Calculated properties

According to r²SCAN, CsTe₃YZn [Cmcm] has a net magnetic moment of 0.00 μB per formula unit.